Simulation summary

O6RbRu2Sb (space group P4/mmm, No. 123) | SevenNet-l3i5 (machine-learned potential) | cell volume V 126.1 Å³ | number of formula units Z 1
In9KNi2 (space group P6/mmm, No. 191) | PBE | conventional cell volume (12 atoms) 300.6 Å³ | volume per atom 25.05 Å³
F5KSi (space group P42/mmc, No. 131) | PBE | unit cell volume (Z = 2) 280.1 Å³
BaO9Sr2Ti3 (space group P-3m1, No. 164) | PBEsol | unit cell volume 181.0 Å³ | number of formula units Z 1
Ag2GaMnSe4 (space group I-4, No. 82) | r2SCAN+rVV10 | unit-cell volume 393.3 Å³ | number of formula units Z 2
SSeZr (space group P2/m, No. 10) | r2SCAN+D3(BJ) | volume of the conventional unit cell (6 atoms) 145.3 Å³
Ag3Ca2Sc (space group P4/mmm, No. 123) | r2SCAN | unit cell volume (6 atoms) 138.8 Å³
Ir5Pt6Cu4 (space group P3m1) | r2SCAN | unit-cell volume (Z = 1) 210.6 Å³